Calculations on KLiS (potassium lithium sulfide) (P63/mmc) with r2SCAN meta-GGA yield a volume of the conventional unit cell (Z = 2) of 136.4 Å³ and a volume per atom of 22.73 Å³. Calculations on Ca2CoPO6 (Fm-3m) with r2SCAN meta-GGA yield a unit-cell volume of 394.8 Å³ and a number of formula units Z of 4. Calculations on rock-salt NZr with vdW-DF3-opt2 yield a cell volume of 95.68 Å³, a number of formula units Z of 4 and a volume per atom of 11.96 Å³. Calculations on intermetallic ZrNb (Pm-3m) with mBEEF yield a conventional cell volume (Z = 1) of 39.51 Å³. Calculations on BBe2FO3 (R32) with r2SCAN meta-GGA yield a cell volume V (hexagonal axes, Z = 3) of 212.7 Å³. Calculations on Gd2CuO4 (I4/mmm) with DFT (PBEsol) yield a unit-cell volume (Z = 2) of 175.4 Å³. With HSE06 hybrid DFT, we obtain for intermetallic Ta2VMo2 (R-3m) a unit-cell volume (hexagonal axes) of 238.4 Å³ and a number of formula units Z of 3. With PET-OMAD-S (machine-learned potential), we obtain for intermetallic IrGa2 (Fm-3m) a conventional cell volume of 203.6 Å³ and a number of atoms in the cell of 12. With DFT (PBE), we obtain for AgBiO3 (R-3) a unit cell volume (hexagonal axes) of 459.6 Å³ and a number of atoms in the cell of 30. Calculations on Ag2CaSeTe (P3m1) with DFT (PBEsol) yield a unit cell volume of 121.1 Å³, a number of atoms in the cell of 5 and a volume per atom of 24.22 Å³. Calculations on Al2B2In3N7 (I4mm) with PET-MAD-S 1.6 (machine-learned potential) yield a volume of the conventional unit cell of 290.6 Å³ and a number of formula units Z of 2. Calculations on intermetallic TiCu2Al (P4mm) with r2SCAN meta-GGA yield a unit cell volume of 54.30 Å³ and a number of formula units Z of 1. With r2SCAN+U, we obtain for NaYFe2O6 (sodium yttrium iron oxide) (Pmn21) a unit-cell volume (20 atoms) of 210.2 Å³. With DFT-LDA, we obtain for La2Al3Pb (Pmm2) a unit cell volume of 150.6 Å³, a number of formula units Z of 1 and a volume per atom of 25.10 Å³. With r2SCAN meta-GGA, we obtain for NbCuSe2 (niobium copper selenide) (P63mc) a unit cell volume (Z = 2) of 150.8 Å³ and a volume per atom of 18.85 Å³. Calculations on minrecordite (C2CaO6Zn) with DFT (PBEsol) yield a volume of the unit cell (hexagonal axes, 30 atoms) of 319.4 Å³.